r2SCAN+rVV10 gives triclinic C10H15Cl2CrO (P-1, #2) a magnetisation of 0.041 T.
r2SCAN+rVV10 gives monoclinic Cr2ScTe4 (C2/m, #12) a magnetisation of 0.44 T and a spin polarisation at Fermi level of 100 %.
r2SCAN+rVV10 gives tetragonal FeSe2V (P-4m2, #115) a magnetisation of 0.14 T and a spin polarisation at Fermi level of -100 %.
r2SCAN meta-GGA predicts that tetragonal Cu3S4Ti (I-42m, #121) has a magnetisation of 0.070 T and a spin polarisation at Fermi level of -58 %.
r2SCAN+U predicts that NiCrO4 (C2/m) has a magnetisation of 0.33 T.
r2SCAN meta-GGA gives tetragonal FeIrMn6 (P4/mmm, #123) a magnetisation of 0.95 T and a spin polarisation at Fermi level of -72 %.
r2SCAN meta-GGA predicts that trigonal Fe2GaNi3 (P-3m1, #164) has a magnetisation of 1.27 T and a spin polarisation at Fermi level of -61 %.
r2SCAN meta-GGA gives MnFe3Pt12 (P4/mmm) a magnetisation of 0.017 T and a spin polarisation at Fermi level of -6 %.
r2SCAN meta-GGA gives Hf2CrZn (P4/mmm) a magnetisation of 0.25 T and a spin polarisation at Fermi level of -45 %.
r2SCAN meta-GGA gives trigonal IrO6PdTe (P-31c, #163) a magnetisation of 0.11 T and a spin polarisation at Fermi level of 100 %.
r2SCAN meta-GGA predicts that rhombohedral IrO6Sr4 (R-3c, #167) has a magnetisation of 0.072 T.
r2SCAN meta-GGA gives tetragonal InMoPt6 (P4/mmm, #123) a magnetisation of 0.10 T and a spin polarisation at Fermi level of 52 %.
r2SCAN+rVV10 predicts that monoclinic CeK2PaSe4 (P2/m, #10) has a magnetisation of 0.14 T and a spin polarisation at Fermi level of 96 %.
r2SCAN+U predicts that V6O11 (Cmcm) has a magnetisation of 0.50 T and a spin polarisation at Fermi level of 100 %.
r2SCAN+rVV10 gives trigonal Cl6KNaPu (P-31c, #163) a magnetisation of 0.17 T.
r2SCAN+rVV10 predicts that monoclinic Bi2CeSe6Tl3 (C2/m, #12) has a magnetisation of 0.032 T.
r2SCAN+U+rVV10 gives monoclinic F6Hg3O2V (C2/m, #12) a magnetisation of 0.069 T.
r2SCAN meta-GGA gives NaLi2Np3Se6 (C2/m) a magnetisation of 0.15 T.
r2SCAN+rVV10 gives Zn2InF8 (P-1) a magnetisation of 0.084 T.
r2SCAN meta-GGA gives tetragonal BaIn2Y2 (P4/mbm, #127) a magnetisation of 0.042 T and a spin polarisation at Fermi level of 16 %.
r2SCAN meta-GGA predicts that double perovskite La2MgO6Rh has a magnetisation of 0.095 T.
r2SCAN+rVV10 predicts that triclinic C28H20CuN6O8S2 (P-1, #2) has a magnetisation of 0.017 T.
r2SCAN meta-GGA predicts that hexagonal CoHfZn (P-62m, #189) has a magnetisation of 0.047 T and a spin polarisation at Fermi level of 3 %.
r2SCAN+U predicts that trigonal Cl9Cr2LiTl3 (P-3m1, #164) has a magnetisation of 0.23 T.
r2SCAN meta-GGA predicts that monoclinic Ba2NbO12Pt3 (C2, #5) has a magnetisation of 0.13 T and a spin polarisation at Fermi level of -99 %.
r2SCAN+U gives orthorhombic CoF6FeFr (Imma, #74) a magnetisation of 0.16 T.
r2SCAN+U predicts that orthorhombic BaCsF6Ti (Imma, #74) has a magnetisation of 0.067 T.
r2SCAN+rVV10 predicts that orthorhombic IrSr4 (Cmce, #64) has a magnetisation of 0.009 T and a spin polarisation at Fermi level of 5 %.
r2SCAN meta-GGA predicts that tetragonal CrMn2V3 (P4/mmm, #123) has a magnetisation of 0.13 T and a spin polarisation at Fermi level of -47 %.
r2SCAN meta-GGA predicts that tetragonal CoGaRh2 (P4/mmm, #123) has a magnetisation of 0.70 T and a spin polarisation at Fermi level of -72 %.
r2SCAN+rVV10 gives monoclinic HfSe6U2 (C2/m, #12) a magnetisation of 0.18 T.
r2SCAN+U predicts that monoclinic CaF12Fe3Tl2 (C2/m, #12) has a magnetisation of 0.16 T.